DFT results

r2SCAN gives CdAsP (I212121, no. 24) a lattice vibrational free energy at 50 K of 33 meV atom⁻¹, a lattice vibrational free energy at 100 K of 28 meV atom⁻¹, a lattice vibrational free energy at 200 K of 8 meV atom⁻¹, a lattice vibrational free energy at 298 K of -24 meV atom⁻¹, a lattice vibrational free energy at 600 K of -161 meV atom⁻¹ and a lattice vibrational free energy at 1000 K of -402 meV atom⁻¹.
r2SCAN+U predicts that UNiBa2O6 (Fm-3m, no. 225) has a lattice vibrational free energy at 50 K of 50 meV atom⁻¹, a lattice vibrational free energy at 100 K of 47 meV atom⁻¹, a lattice vibrational free energy at 200 K of 33 meV atom⁻¹, a lattice vibrational free energy at 298 K of 10 meV atom⁻¹, a lattice vibrational free energy at 600 K of -99 meV atom⁻¹ and a lattice vibrational free energy at 1000 K of -301 meV atom⁻¹.
r2SCAN gives Mg2VN3 (Cmc21) a lattice vibrational free energy at 50 K of 81 meV atom⁻¹, a lattice vibrational free energy at 100 K of 80 meV atom⁻¹, a lattice vibrational free energy at 200 K of 75 meV atom⁻¹, a lattice vibrational free energy at 298 K of 63 meV atom⁻¹, a lattice vibrational free energy at 600 K of -6 meV atom⁻¹ and a lattice vibrational free energy at 1000 K of -151 meV atom⁻¹.
r2SCAN gives MgZnSeS (P3m1) a lattice vibrational free energy at 50 K of 36 meV atom⁻¹, a lattice vibrational free energy at 100 K of 33 meV atom⁻¹, a lattice vibrational free energy at 200 K of 15 meV atom⁻¹, a lattice vibrational free energy at 298 K of -12 meV atom⁻¹, a lattice vibrational free energy at 600 K of -139 meV atom⁻¹ and a lattice vibrational free energy at 1000 K of -365 meV atom⁻¹.
r2SCAN+U predicts that Mn2CaF6 (P42/mnm, no. 136) has a lattice vibrational free energy at 50 K of 44 meV atom⁻¹, a lattice vibrational free energy at 100 K of 42 meV atom⁻¹, a lattice vibrational free energy at 200 K of 29 meV atom⁻¹, a lattice vibrational free energy at 298 K of 6 meV atom⁻¹, a lattice vibrational free energy at 600 K of -105 meV atom⁻¹ and a lattice vibrational free energy at 1000 K of -310 meV atom⁻¹.
r2SCAN+rVV10 predicts that Cs2Ba2US6 (C2/m) has a lattice vibrational free energy at 50 K of 26 meV atom⁻¹, a lattice vibrational free energy at 100 K of 20 meV atom⁻¹, a lattice vibrational free energy at 200 K of -5 meV atom⁻¹, a lattice vibrational free energy at 298 K of -41 meV atom⁻¹, a lattice vibrational free energy at 600 K of -194 meV atom⁻¹ and a lattice vibrational free energy at 1000 K of -457 meV atom⁻¹.
r2SCAN gives BaCa4Co2N4 (P4/ncc) a lattice vibrational free energy at 50 K of 50 meV atom⁻¹, a lattice vibrational free energy at 100 K of 47 meV atom⁻¹, a lattice vibrational free energy at 200 K of 34 meV atom⁻¹, a lattice vibrational free energy at 298 K of 12 meV atom⁻¹, a lattice vibrational free energy at 600 K of -95 meV atom⁻¹ and a lattice vibrational free energy at 1000 K of -294 meV atom⁻¹.
r2SCAN+rVV10 gives Cd2HgSe3 (Cc, no. 9) a lattice vibrational free energy at 50 K of 19 meV atom⁻¹, a lattice vibrational free energy at 100 K of 11 meV atom⁻¹, a lattice vibrational free energy at 200 K of -20 meV atom⁻¹, a lattice vibrational free energy at 298 K of -62 meV atom⁻¹, a lattice vibrational free energy at 600 K of -236 meV atom⁻¹ and a lattice vibrational free energy at 1000 K of -526 meV atom⁻¹.
r2SCAN+rVV10 predicts that CHKN4O (P21/c, no. 14) has a lattice vibrational free energy at 50 K of 141 meV atom⁻¹, a lattice vibrational free energy at 100 K of 139 meV atom⁻¹, a lattice vibrational free energy at 200 K of 130 meV atom⁻¹, a lattice vibrational free energy at 298 K of 115 meV atom⁻¹, a lattice vibrational free energy at 600 K of 46 meV atom⁻¹ and a lattice vibrational free energy at 1000 K of -90 meV atom⁻¹.
r2SCAN predicts that ThNCl (P4/nmm, no. 129) has a lattice vibrational free energy at 50 K of 47 meV atom⁻¹, a lattice vibrational free energy at 100 K of 43 meV atom⁻¹, a lattice vibrational free energy at 200 K of 28 meV atom⁻¹, a lattice vibrational free energy at 298 K of 3 meV atom⁻¹, a lattice vibrational free energy at 600 K of -114 meV atom⁻¹ and a lattice vibrational free energy at 1000 K of -325 meV atom⁻¹.